DFT results

La6NiRu2Cl3 (space group C2/m) was studied in r2SCAN+rVV10, where its E_above_hull equals 0.0 meV atom⁻¹, its atomization energy per atom equals 5.16 eV per atom, its electronic density of states at the Fermi level N(E_F) equals 0.36 per eV per atom, its band value of the electronic specific heat coefficient equals 10.1 mJ/(mol K²) and its density ρ equals 6.12 g/cm3.
Sr4Ga3 (space group P-3) was studied in DFT-r2SCAN, where its E_above_hull equals 72 meV atom⁻¹, its atomization energy per atom equals 2.61 eV per atom, its electronic density of states at the Fermi level N(E_F) equals 0.97 per eV per atom, its band value of the electronic specific heat coefficient equals 16.10 mJ/(mol K²) and its density ρ equals 3.90 g/cm3.
Within DFT-r2SCAN, LiCaTlPb (space group F-43m) is found to have an E_above_hull of 2 meV atom⁻¹, an atomization energy per atom of 2.59 eV per atom, an electronic density of states at the Fermi level N(E_F) of 0.018 per eV per atom, a band value of the electronic specific heat coefficient of 0.16 mJ/(mol K²), a density ρ of 7.31 g/cm3 and a formation energy per atom including spin-orbit coupling of -0.481 eV per atom.
cubic SrMn7O12 was studied in DFT-r2SCAN, where its E_above_hull equals 0.0 meV atom⁻¹, its atomization energy per atom equals 5.15 eV per atom, its electronic density of states at the Fermi level N(E_F) equals 0.13 per eV per atom, its band value of the electronic specific heat coefficient equals 6.2 mJ/(mol K²) and its density ρ equals 5.45 g/cm3.
Within DFT-r2SCAN, YPt3As (space group I4mm) is found to have an E_above_hull of 68 meV atom⁻¹, an atomization energy per atom of 5.72 eV per atom, an electronic density of states at the Fermi level N(E_F) of 0.39 per eV per atom, a band value of the electronic specific heat coefficient of 4.65 mJ/(mol K²), a density ρ of 13.62 g/cm3 and a formation energy per atom including spin-orbit coupling of -0.889 eV per atom.
Y2Au7Al12 (space group P-3) was studied in DFT-r2SCAN, where its E_above_hull equals 62 meV atom⁻¹, its atomization energy per atom equals 4.14 eV per atom, its electronic density of states at the Fermi level N(E_F) equals 0.30 per eV per atom, its band value of the electronic specific heat coefficient equals 14.7 mJ/(mol K²), its density ρ equals 8.19 g/cm3 and its formation energy per atom including spin-orbit coupling equals -0.594 eV per atom.
Within r2SCAN+rVV10, Co2GeTa4Se12 (space group C2/m) is found to have an E_above_hull of 44 meV atom⁻¹, an atomization energy per atom of 4.89 eV per atom, an electronic density of states at the Fermi level N(E_F) of 0.13 per eV per atom, a band value of the electronic specific heat coefficient of 5.7 mJ/(mol K²), a density ρ of 7.44 g/cm3 and a formation energy per atom including spin-orbit coupling of -0.685 eV per atom.
CaHf2Pd9 (space group P4/mmm) was studied in DFT-r2SCAN, where its E_above_hull equals 1 meV atom⁻¹, its atomization energy per atom equals 5.10 eV per atom, its electronic density of states at the Fermi level N(E_F) equals 0.25 per eV per atom, its band value of the electronic specific heat coefficient equals 7.0 mJ/(mol K²), its density ρ equals 11.57 g/cm3 and its formation energy per atom including spin-orbit coupling equals -0.786 eV per atom.
Within r2SCAN+rVV10, Co2NbS3 (space group P2_1/m) is found to have an E_above_hull of 181 meV atom⁻¹, an atomization energy per atom of 5.00 eV per atom, an electronic density of states at the Fermi level N(E_F) of 0.05 per eV per atom, a band value of the electronic specific heat coefficient of 0.66 mJ/(mol K²) and a density ρ of 4.84 g/cm3.
Within DFT-r2SCAN, Cu2US4 (space group Imma) is found to have an E_above_hull of 107 meV atom⁻¹, an atomization energy per atom of 4.44 eV per atom, an electronic density of states at the Fermi level N(E_F) of 0.45 per eV per atom, a band value of the electronic specific heat coefficient of 7.49 mJ/(mol K²), a density ρ of 5.93 g/cm3 and a formation energy per atom including spin-orbit coupling of -0.872 eV per atom.
Ni4Se3S (space group Pmn2_1) was studied in DFT-r2SCAN, where its E_above_hull equals 54 meV atom⁻¹, its atomization energy per atom equals 3.97 eV per atom, its electronic density of states at the Fermi level N(E_F) equals 0.68 per eV per atom, its band value of the electronic specific heat coefficient equals 12.80 mJ/(mol K²) and its density ρ equals 6.38 g/cm3.
SrPd4In (space group F-43m) was studied in DFT-r2SCAN, where its E_above_hull equals 88 meV atom⁻¹, its atomization energy per atom equals 3.96 eV per atom, its electronic density of states at the Fermi level N(E_F) equals 0.44 per eV per atom, its band value of the electronic specific heat coefficient equals 6.24 mJ/(mol K²) and its density ρ equals 9.23 g/cm3.
MnPd6Au12 (space group R-3) was studied in DFT-r2SCAN, where its E_above_hull equals 60 meV atom⁻¹, its atomization energy per atom equals 3.73 eV per atom, its electronic density of states at the Fermi level N(E_F) equals 0.27 per eV per atom, its band value of the electronic specific heat coefficient equals 12.0 mJ/(mol K²), its density ρ equals 15.72 g/cm3 and its formation energy per atom including spin-orbit coupling equals -0.103 eV per atom.
HfGa2Al6 (space group C2/m) was studied in DFT-r2SCAN, where its E_above_hull equals 87 meV atom⁻¹, its atomization energy per atom equals 3.85 eV per atom, its electronic density of states at the Fermi level N(E_F) equals 0.35 per eV per atom, its band value of the electronic specific heat coefficient equals 7.38 mJ/(mol K²), its density ρ equals 5.30 g/cm3 and its formation energy per atom including spin-orbit coupling equals -0.113 eV per atom.
Co2Ge (dicobalt germanide) (space group Pnma) was studied in DFT-r2SCAN, where its E_above_hull equals 81 meV atom⁻¹, its atomization energy per atom equals 4.43 eV per atom, its electronic density of states at the Fermi level N(E_F) equals 0.58 per eV per atom, its band value of the electronic specific heat coefficient equals 4.08 mJ/(mol K²) and its density ρ equals 9.30 g/cm3. Measurements on Co2Ge (hexagonal, P63/mmc) find a density of 8.91 g/cm³ (theoretical).
Within DFT-r2SCAN, MgNi6Al3 (space group P2_1/m) is found to have an E_above_hull of 39 meV atom⁻¹, an atomization energy per atom of 4.48 eV per atom, an electronic density of states at the Fermi level N(E_F) of 0.52 per eV per atom, a band value of the electronic specific heat coefficient of 12.2 mJ/(mol K²) and a density ρ of 6.45 g/cm3.
La3Pd2Zn2Si4 (space group Immm) was studied in DFT-r2SCAN, where its E_above_hull equals 38 meV atom⁻¹, its atomization energy per atom equals 4.60 eV per atom, its electronic density of states at the Fermi level N(E_F) equals 0.54 per eV per atom, its band value of the electronic specific heat coefficient equals 13.9 mJ/(mol K²) and its density ρ equals 6.42 g/cm3.
U2Co3IrP4 (space group P-4m2) was studied in DFT-r2SCAN, where its E_above_hull equals 3 meV atom⁻¹, its atomization energy per atom equals 5.48 eV per atom, its electronic density of states at the Fermi level N(E_F) equals 0.51 per eV per atom, its band value of the electronic specific heat coefficient equals 11.9 mJ/(mol K²), its density ρ equals 11.09 g/cm3 and its formation energy per atom including spin-orbit coupling equals -0.907 eV per atom.
PaPt3 (space group P63/mmc) was studied in DFT-r2SCAN, where its E_above_hull equals 0.0 meV atom⁻¹, its atomization energy per atom equals 6.95 eV per atom, its electronic density of states at the Fermi level N(E_F) equals 0.43 per eV per atom, its band value of the electronic specific heat coefficient equals 4.04 mJ/(mol K²), its density ρ equals 18.84 g/cm3 and its formation energy per atom including spin-orbit coupling equals -1.086 eV per atom.
Within DFT-r2SCAN, LaRh4As3 (space group P4/mmm) is found to have an E_above_hull of 49 meV atom⁻¹, an atomization energy per atom of 5.10 eV per atom, an electronic density of states at the Fermi level N(E_F) of 0.46 per eV per atom, a band value of the electronic specific heat coefficient of 8.72 mJ/(mol K²) and a density ρ of 9.02 g/cm3.
Within DFT-r2SCAN, MnRu4Ga3 (space group I4/mmm) is found to have an E_above_hull of 0.0 meV atom⁻¹, an atomization energy per atom of 4.95 eV per atom, an electronic density of states at the Fermi level N(E_F) of 0.70 per eV per atom, a band value of the electronic specific heat coefficient of 13.20 mJ/(mol K²) and a density ρ of 10.38 g/cm3.
Ti4Mo2C3As3 (space group C2/c) was studied in DFT-r2SCAN, where its E_above_hull equals 0.0 meV atom⁻¹, its atomization energy per atom equals 5.92 eV per atom, its electronic density of states at the Fermi level N(E_F) equals 0.32 per eV per atom, its band value of the electronic specific heat coefficient equals 9.1 mJ/(mol K²) and its density ρ equals 6.75 g/cm3.
V8CrAl2 (space group C2/m) was studied in DFT-r2SCAN, where its E_above_hull equals 149 meV atom⁻¹, its atomization energy per atom equals 4.42 eV per atom, its electronic density of states at the Fermi level N(E_F) equals 0.62 per eV per atom, its band value of the electronic specific heat coefficient equals 16.1 mJ/(mol K²) and its density ρ equals 5.67 g/cm3.
Within DFT-r2SCAN, LaCu5Zn7 (space group Imm2) is found to have an E_above_hull of 52 meV atom⁻¹, an atomization energy per atom of 2.77 eV per atom, an electronic density of states at the Fermi level N(E_F) of 0.48 per eV per atom, a band value of the electronic specific heat coefficient of 14.7 mJ/(mol K²) and a density ρ of 7.98 g/cm3.
Within DFT-r2SCAN, Cu5Zn2Ga2 (space group C2/m) is found to have an E_above_hull of 45 meV atom⁻¹, an atomization energy per atom of 3.20 eV per atom, an electronic density of states at the Fermi level N(E_F) of 0.25 per eV per atom, a band value of the electronic specific heat coefficient of 5.31 mJ/(mol K²) and a density ρ of 8.25 g/cm3.
Hf5Sn3O (space group P6_3/mcm) was studied in DFT-r2SCAN, where its E_above_hull equals 65 meV atom⁻¹, its atomization energy per atom equals 5.87 eV per atom, its electronic density of states at the Fermi level N(E_F) equals 0.47 per eV per atom, its band value of the electronic specific heat coefficient equals 10.08 mJ/(mol K²), its density ρ equals 12.26 g/cm3 and its formation energy per atom including spin-orbit coupling equals -0.933 eV per atom.
Nb4MoGe3 (space group I4/mcm) was studied in DFT-r2SCAN, where its E_above_hull equals 0.0 meV atom⁻¹, its atomization energy per atom equals 5.86 eV per atom, its electronic density of states at the Fermi level N(E_F) equals 0.60 per eV per atom, its band value of the electronic specific heat coefficient equals 11.28 mJ/(mol K²) and its density ρ equals 8.73 g/cm3.
RhBi2 (space group Pnnm) was studied in r2SCAN+rVV10, where its E_above_hull equals 12 meV atom⁻¹, its atomization energy per atom equals 3.86 eV per atom, its electronic density of states at the Fermi level N(E_F) equals 0.30 per eV per atom, its band value of the electronic specific heat coefficient equals 2.13 mJ/(mol K²), its density ρ equals 11.78 g/cm3 and its formation energy per atom including spin-orbit coupling equals -0.168 eV per atom. As measured, RhBi2 (β) has a density of 11.6 g/cm³ (pycnometric).
Y2Pd3 (space group Cmce) was studied in DFT-r2SCAN, where its E_above_hull equals 110 meV atom⁻¹, its atomization energy per atom equals 4.93 eV per atom, its electronic density of states at the Fermi level N(E_F) equals 0.49 per eV per atom, its band value of the electronic specific heat coefficient equals 5.80 mJ/(mol K²) and its density ρ equals 7.99 g/cm3.
CaAg2Ge2 (space group P4/nmm) was studied in DFT-r2SCAN, where its E_above_hull equals 112 meV atom⁻¹, its atomization energy per atom equals 3.34 eV per atom, its electronic density of states at the Fermi level N(E_F) equals 0.36 per eV per atom, its band value of the electronic specific heat coefficient equals 4.25 mJ/(mol K²) and its density ρ equals 6.45 g/cm3.
Within DFT-r2SCAN, Sn5AsP4 (space group Immm) is found to have an E_above_hull of 52 meV atom⁻¹, an atomization energy per atom of 3.28 eV per atom, an electronic density of states at the Fermi level N(E_F) of 0.30 per eV per atom, a band value of the electronic specific heat coefficient of 7.2 mJ/(mol K²), a density ρ of 6.02 g/cm3 and a formation energy per atom including spin-orbit coupling of 0.001 eV per atom.
Within DFT-r2SCAN, Sr2Rh3Sn (space group R-3m) is found to have an E_above_hull of 0.0 meV atom⁻¹, an atomization energy per atom of 4.36 eV per atom, an electronic density of states at the Fermi level N(E_F) of 0.55 per eV per atom, a band value of the electronic specific heat coefficient of 7.80 mJ/(mol K²), a density ρ of 8.11 g/cm3 and a formation energy per atom including spin-orbit coupling of -0.498 eV per atom.